Computed values

According to PBEsol, the (112̄0) facet of O₄PuSr (space group R3̄m, rhombohedral) (3.9 Å film) has a mean distance to the nearest neighbour of 2.062 Å, a distance between the film's outermost nuclei of 2.456 Å and a shortest distance between two atoms of 1.914 Å. At the HSE06 level, RbCuScSe3 (space group Cmcm) shows a theoretical band gap of 0.00 eV. Experiment gives BP (F-43m) a band gap of 2.0 eV (298 K). According to r2SCAN+rVV10, zinc-blende BP has a theoretical band gap of 1.38 eV. At the HSE06 level, Zr on Hf's site next to interstitial F in monoclinic HfO2 (space group P21/c) (remark: Zr_Hf–F_i(+1) can rearrange into a lower defect; Zr_Hf–F_i can rearrange into a lower defect) shows a net spin moment (charge +1) of 2 μB. At the r2SCAN level, the (001) surface of BaAg2O2 (space group I41/amd) (ending in half a plane of Ag over O) shows a surface energy of 0.86 J/m². According to r2SCAN, CaPtSn₄ (space group P2₁/m, monoclinic) has a field gradient Vzz (Ca) of 1.35 ×10²¹ V/m², a field gradient's asymmetry (Ca) of 0.24, a quadrupole coupling size (Ca) of 1.33 MHz and a highest NQR line (Ca) of 0.284 MHz. According to MACE-MPA-0 (machine-learned potential), Ge₂NbZr (space group P6̄m2, hexagonal) (at 5 GPa) has a volume of 18.5 Å³ per atom. According to r2SCAN with HSE06 band edges, a Cr_{As} center in AgAsO₄Sr (space group Cmcm, orthorhombic) has an emission width at 300 K (hole capture at charge 0) of 0.61 eV.